{"formula": "RuPt", "sg": "P4/nmm", "xc": "r2SCAN, intrinsic part, bands filled at 300 K", "σSH (r2SCAN) [ħ/e S/cm]": 1020, "collinear spin Hall conductivity from r2SCAN with spins parallel to the spin current [ħ/e S/cm]": 266}
{"formula": "NbSi", "sg": "Pnma, orthorhombic", "xc": "r2SCAN, intrinsic part, bands filled at 300 K", "σSH (r2SCAN) [ħ/e S/cm]": -66, "collinear spin Hall conductivity from r2SCAN with spins parallel to the spin current [ħ/e S/cm]": 41}